Calculations on BaCoRuO<sub>6</sub> (P312) with r²SCAN+U yield an electron DOS effective mass of 3.1 m_e, a N<sub>c</sub> at room temperature of 1.4e+20 cm⁻³, an energy distance to the next-lowest conduction band with the same spin orientation of 0.00 eV, a hole effective mass of 2.2 m_e, a density of states effective mass of holes of 3.3 m_e and an effective DOS N<sub>v</sub> (T = 300 K) of 1.5e+20 cm⁻³.
Calculations on K3Ba2PuO6 (C2/m) with DFT-r2SCAN yield an electron DOS effective mass of 26 m_e, a N<sub>c</sub> at room temperature of 3.4e+21 cm⁻³, an energy distance to the next-lowest conduction band with the same spin orientation of 0.41 eV, a hole effective mass of 8.8 m_e, a density of states effective mass of holes of 8.8 m_e and an effective DOS N<sub>v</sub> (T = 300 K) of 6.6e+20 cm⁻³.
Calculations on Cs2RbMoBr6 (Fm-3m) with r²SCAN+U+rVV10 yield an electron DOS effective mass of 1.4 m_e, a N<sub>c</sub> at room temperature of 4.2e+19 cm⁻³, an energy distance to the next-lowest conduction band with the same spin orientation of 0.11 eV, a hole effective mass of 3.1 m_e, a density of states effective mass of holes of 3.7 m_e and an effective DOS N<sub>v</sub> (T = 300 K) of 1.8e+20 cm⁻³.
With r²SCAN+rVV10, we obtain for TlAgScCl<sub>6</sub> (C2) an electron DOS effective mass of 8.5 m_e, a N<sub>c</sub> at room temperature of 6.2e+20 cm⁻³, an energy distance to the next-lowest conduction band with the same spin orientation of 2.92 eV, a hole effective mass of 5.0 m_e, a density of states effective mass of holes of 5.2 m_e and an effective DOS N<sub>v</sub> (T = 300 K) of 3e+20 cm⁻³.
With DFT-r2SCAN, we obtain for Rb<sub>3</sub>NaIrO<sub>4</sub> (C2/c) an electron DOS effective mass of 14 m_e, a N<sub>c</sub> at room temperature of 1.2e+21 cm⁻³, an energy distance to the next-lowest conduction band with the same spin orientation of 0.00 eV, a density of states effective mass of holes of 20 m_e, an effective DOS N<sub>v</sub> (T = 300 K) of 2.3e+21 cm⁻³ and a VB1–VB2 splitting in the spin channel of the VBM of 0.45 eV.
Calculations on spinel magnesium cobaltite with r²SCAN+U yield an electron DOS effective mass of 3.3 m_e, a N<sub>c</sub> at room temperature of 1.5e+20 cm⁻³, a splitting between the lowest and second-lowest conduction bands of 0.00 eV, a hole effective mass of 4.6 m_e, a density of states effective mass of holes of 19 m_e and an effective DOS N<sub>v</sub> (T = 300 K) of 2.1e+21 cm⁻³.
Calculations on Na2MgZn2Se4 (C2/m) with DFT-r2SCAN yield an electron DOS effective mass of 0.21 m_e, a N<sub>c</sub> at room temperature of 2.4e+18 cm⁻³, a splitting between the lowest and second-lowest conduction bands of 0.62 eV, a hole effective mass of 0.82 m_e, a density of states effective mass of holes of 3.3 m_e and an effective DOS N<sub>v</sub> (T = 300 K) of 1.5e+20 cm⁻³.
Calculations on La<sub>3</sub>AuGeSe<sub>7</sub> (P6<sub>3</sub>) with r²SCAN+rVV10 yield an electron DOS effective mass of 1.0 m_e, a N<sub>c</sub> at room temperature of 2.5e+19 cm⁻³, a splitting between the lowest and second-lowest conduction bands of 0.33 eV, a hole effective mass of 1.1 m_e, a density of states effective mass of holes of 2.0 m_e and an effective DOS N<sub>v</sub> (T = 300 K) of 6.9e+19 cm⁻³.
With DFT-r2SCAN, we obtain for CuCdSnO<sub>4</sub> (Imma) an electron DOS effective mass of 0.28 m_e, a N<sub>c</sub> at room temperature of 3.6e+18 cm⁻³, an energy distance to the next-lowest conduction band with the same spin orientation of 0.48 eV, a hole effective mass of 4.9 m_e, a density of states effective mass of holes of 6.7 m_e and an effective DOS N<sub>v</sub> (T = 300 K) of 4.4e+20 cm⁻³.
With r²SCAN+rVV10, we obtain for Rb<sub>3</sub>K<sub>3</sub>PbBr<sub>8</sub> (R-3m) an electron DOS effective mass of 1.0 m_e, a N<sub>c</sub> at room temperature of 2.6e+19 cm⁻³, a splitting between the lowest and second-lowest conduction bands of 0.42 eV, a hole effective mass of 5.0 m_e, a density of states effective mass of holes of 10 m_e and an effective DOS N<sub>v</sub> (T = 300 K) of 8e+20 cm⁻³.
With r²SCAN+rVV10, we obtain for LaBiS<sub>3</sub> (P2<sub>1</sub>/c) an electron DOS effective mass of 2.8 m_e, a N<sub>c</sub> at room temperature of 1.2e+20 cm⁻³, a splitting between the lowest and second-lowest conduction bands of 0.00 eV, a hole effective mass of 1.0 m_e, a density of states effective mass of holes of 1.8 m_e and an effective DOS N<sub>v</sub> (T = 300 K) of 5.9e+19 cm⁻³.
With DFT-r2SCAN, we obtain for BiCuOS (bismuth copper oxysulfide) (P4/nmm) an electron DOS effective mass of 0.42 m_e, a N<sub>c</sub> at room temperature of 6.9e+18 cm⁻³, a splitting between the lowest and second-lowest conduction bands of 0.12 eV, a hole effective mass of 1.1 m_e, a density of states effective mass of holes of 3.7 m_e and an effective DOS N<sub>v</sub> (T = 300 K) of 1.8e+20 cm⁻³.